Computed values

1. monoclinic AlNbO4 (C2/m), +1.6% uniaxial strain along [010], other dimensions held: DFT-PBEsol energy relative to the unstrained cell 2.842 meV/atom, uniaxial stress, positive in tension 5.244 GPa
2. cubic Ni₄PdTi (F4̄3m), uniaxial strain ε = -1.2% along [001]: EAM (force field) energy relative to the unstrained cell 0.863 meV/atom, uniaxial stress, positive in tension -1.825 GPa
3. monoclinic Hg₂Cd₂S₃Se (Pm), -2.25% (010) biaxial strain, out-of-plane dimension fixed: DFT-r2SCAN energy relative to the unstrained cell 11.77 meV/atom, mean in-plane stress, positive in tension -3.111 GPa
4. orthorhombic PtIrRuMo₃ (Amm2), uniaxial strain ε = -2.4% along [001]: DFT-r2SCAN (remark: doubtful) energy relative to the unstrained cell 9.620 meV/atom